| crystal | space group | case | theory | remark | result |
|---|---|---|---|---|---|
| non-crystalline TeO$_{2}$ | - | N on the O site (NO), mean over sites | HSE06 hybrid DFT | this method failed its lab check; a learned potential made the glass | transition level above valence band (+1/0) 2.07 eV; transition level below conduction band (+1/0) 1.85 eV; transition level above valence band (0/-1) 1.04 eV; transition level below conduction band (0/-1) 2.88 eV; transition level above valence band (+1/-1) 1.55 eV; transition level below conduction band (+1/-1) 2.37 eV |
| Ca$_{2}$BiPdO$_{6}$ | P2$_{1}$/c | - | HSE06 hybrid DFT | - | calculated band gap 0.00 eV |